Simulation summary

Formula & Space group & Functional & Remark & Result \\
\hline
Eu$_{4}$AmO(BO$_{3}$)$_{3}$ & Cm & r²SCAN & - & energy above hull (E$_{hull}$) 2 meV/atom; E$_{coh}$ 6.28 eV per atom; DOS at the Fermi level 0.81 per eV per atom; bare electronic specific heat coefficient γ 34.2 mJ/(mol K²); volumetric mass density 6.77 g/cm^3; SOC-corrected formation energy -3.064 eV per atom \\
Ca$_{2}$Rh$_{2}$Sn & Immm & r²SCAN & - & energy above hull (E$_{hull}$) 37 meV/atom; E$_{coh}$ 4.29 eV per atom; DOS at the Fermi level 0.64 per eV per atom; bare electronic specific heat coefficient γ 7.50 mJ/(mol K²); volumetric mass density 6.11 g/cm^3; SOC-corrected formation energy -0.627 eV per atom \\
SrCaRhCu & Amm2 & r²SCAN & - & energy above hull (E$_{hull}$) 69 meV/atom; E$_{coh}$ 3.51 eV per atom; DOS at the Fermi level 0.36 per eV per atom; bare electronic specific heat coefficient γ 3.44 mJ/(mol K²); volumetric mass density 4.93 g/cm^3 \\
Ni$_{2}$PtTe$_{6}$ & C2/m & r2SCAN+rVV10 & - & energy above hull (E$_{hull}$) 6 meV/atom; E$_{coh}$ 3.74 eV per atom; DOS at the Fermi level 0.47 per eV per atom; bare electronic specific heat coefficient γ 9.90 mJ/(mol K²); volumetric mass density 8.49 g/cm^3; SOC-corrected formation energy -0.290 eV per atom \\
Y$_{4}$Co$_{4}$Al & C2/m & r²SCAN & - & energy above hull (E$_{hull}$) 14 meV/atom; E$_{coh}$ 4.53 eV per atom; DOS at the Fermi level 0.70 per eV per atom; bare electronic specific heat coefficient γ 14.85 mJ/(mol K²); volumetric mass density 5.77 g/cm^3 \\
Ni$_{5}$GeAs$_{2}$ & Immm & r²SCAN & - & energy above hull (E$_{hull}$) 58 meV/atom; E$_{coh}$ 4.34 eV per atom; DOS at the Fermi level 0.63 per eV per atom; bare electronic specific heat coefficient γ 11.84 mJ/(mol K²); volumetric mass density 8.49 g/cm^3 \\
Y$_{4}$CPS$_{2}$ & P2/m & r²SCAN & - & energy above hull (E$_{hull}$) 29 meV/atom; E$_{coh}$ 6.00 eV per atom; DOS at the Fermi level 0.20 per eV per atom; bare electronic specific heat coefficient γ 3.76 mJ/(mol K²); volumetric mass density 4.66 g/cm^3 \\
WMoPt4 & P4/mmm & r²SCAN & - & energy above hull (E$_{hull}$) 44 meV/atom; E$_{coh}$ 6.38 eV per atom; DOS at the Fermi level 0.63 per eV per atom; bare electronic specific heat coefficient γ 8.88 mJ/(mol K²); volumetric mass density 19.21 g/cm^3; SOC-corrected formation energy -0.305 eV per atom \\
YCu$_{2}$Zn & Pnma & r²SCAN & - & energy above hull (E$_{hull}$) 22 meV/atom; E$_{coh}$ 3.62 eV per atom; DOS at the Fermi level 0.47 per eV per atom; bare electronic specific heat coefficient γ 4.44 mJ/(mol K²); volumetric mass density 7.05 g/cm^3 \\
HfTaFe & I4mm & r²SCAN & - & energy above hull (E$_{hull}$) 96 meV/atom; E$_{coh}$ 6.36 eV per atom; DOS at the Fermi level 0.75 per eV per atom; bare electronic specific heat coefficient γ 5.31 mJ/(mol K²); volumetric mass density 13.81 g/cm^3; SOC-corrected formation energy -0.047 eV per atom \\
TbCo6Ge6 & P6/mmm & r²SCAN & - & energy above hull (E$_{hull}$) 85 meV/atom; DOS at the Fermi level 0.23 per eV per atom; bare electronic specific heat coefficient γ 7.2 mJ/(mol K²); volumetric mass density 9.07 g/cm^3; net magnetic moment excluding 4f moments 0.00 μB per formula unit \\
Ta$_{8}$Fe & I4/mmm & r²SCAN & - & energy above hull (E$_{hull}$) 51 meV/atom; E$_{coh}$ 7.57 eV per atom; DOS at the Fermi level 1.03 per eV per atom; bare electronic specific heat coefficient γ 21.78 mJ/(mol K²); volumetric mass density 16.07 g/cm^3; SOC-corrected formation energy 0.018 eV per atom \\
Ti$_{11}$Co$_{4}$Pd$_{9}$ & Cmmm & r²SCAN & - & energy above hull (E$_{hull}$) 43 meV/atom; E$_{coh}$ 4.96 eV per atom; DOS at the Fermi level 0.72 per eV per atom; bare electronic specific heat coefficient γ 41.0 mJ/(mol K²); volumetric mass density 8.15 g/cm^3 \\
CsCo$_{2}$Se$_{3}$ & Cmcm & r2SCAN+rVV10 & - & energy above hull (E$_{hull}$) 37 meV/atom; E$_{coh}$ 3.76 eV per atom; DOS at the Fermi level 0.19 per eV per atom; bare electronic specific heat coefficient γ 2.64 mJ/(mol K²); volumetric mass density 5.10 g/cm^3 \\
Y6AsP3S2 & C2/m & r²SCAN & - & energy above hull (E$_{hull}$) 6 meV/atom; E$_{coh}$ 5.69 eV per atom; DOS at the Fermi level 0.25 per eV per atom; bare electronic specific heat coefficient γ 7.0 mJ/(mol K²); volumetric mass density 4.68 g/cm^3 \\
MgFe$_{6}$Al$_{6}$ & Immm & r²SCAN & - & energy above hull (E$_{hull}$) 15 meV/atom; E$_{coh}$ 4.15 eV per atom; DOS at the Fermi level 0.31 per eV per atom; bare electronic specific heat coefficient γ 9.6 mJ/(mol K²); volumetric mass density 4.82 g/cm^3 \\
Ti$_{9}$ZnAl$_{2}$ & P4/mmm & r²SCAN & - & energy above hull (E$_{hull}$) 22 meV/atom; E$_{coh}$ 4.45 eV per atom; DOS at the Fermi level 0.89 per eV per atom; bare electronic specific heat coefficient γ 25.3 mJ/(mol K²); volumetric mass density 4.63 g/cm^3 \\
Nb$_{6}$IrGa & Pm$\bar{3}$ & r²SCAN & - & energy above hull (E$_{hull}$) 6 meV/atom; E$_{coh}$ 6.45 eV per atom; DOS at the Fermi level 0.84 per eV per atom; bare electronic specific heat coefficient γ 15.76 mJ/(mol K²); volumetric mass density 9.95 g/cm^3; SOC-corrected formation energy -0.386 eV per atom \\
DyCuSb2 & P4/nmm & r²SCAN & 4f levels left out & energy above hull (E$_{hull}$) 0.0 meV/atom; DOS at the Fermi level 0.30 per eV per atom; bare electronic specific heat coefficient γ 2.80 mJ/(mol K²); volumetric mass density 8.60 g/cm^3; SOC-corrected formation energy -0.701 eV per atom \\
Ba$_{4}$PtAu & C2/c & r2SCAN+rVV10 & - & energy above hull (E$_{hull}$) 33 meV/atom; E$_{coh}$ 3.71 eV per atom; DOS at the Fermi level 0.74 per eV per atom; bare electronic specific heat coefficient γ 10.50 mJ/(mol K²); volumetric mass density 5.69 g/cm^3; SOC-corrected formation energy -0.547 eV per atom \\
YNiAl$_{4}$ & Pmma & r²SCAN & - & energy above hull (E$_{hull}$) 64 meV/atom; E$_{coh}$ 4.37 eV per atom; DOS at the Fermi level 0.46 per eV per atom; bare electronic specific heat coefficient γ 6.54 mJ/(mol K²); volumetric mass density 4.15 g/cm^3 \\
TlAc$_{3}$O$_{3}$ & C2/m & r2SCAN+rVV10 & - & energy above hull (E$_{hull}$) 17 meV/atom; E$_{coh}$ 5.95 eV per atom; DOS at the Fermi level 0.23 per eV per atom; bare electronic specific heat coefficient γ 3.78 mJ/(mol K²); volumetric mass density 8.89 g/cm^3; SOC-corrected formation energy -2.769 eV per atom \\
La$_{2}$Zn$_{5}$Ga$_{3}$ & Ibam & r²SCAN & - & energy above hull (E$_{hull}$) 0.0 meV/atom; E$_{coh}$ 2.92 eV per atom; DOS at the Fermi level 0.28 per eV per atom; bare electronic specific heat coefficient γ 6.5 mJ/(mol K²); volumetric mass density 6.96 g/cm^3 \\
Hf$_{4}$In$_{5}$Al$_{2}$ & P2/m & r²SCAN & - & energy above hull (E$_{hull}$) 45 meV/atom; E$_{coh}$ 4.34 eV per atom; DOS at the Fermi level 0.47 per eV per atom; bare electronic specific heat coefficient γ 12.3 mJ/(mol K²); volumetric mass density 9.78 g/cm^3; SOC-corrected formation energy -0.291 eV per atom \\